Computed values

## AlB2 (aluminum diboride) in P6/mmm, no. 191
r²SCAN results
rms displacement along one axis at 0 K (Al): 0.051 Å
rms displacement along one axis at 0 K (B): 0.054 Å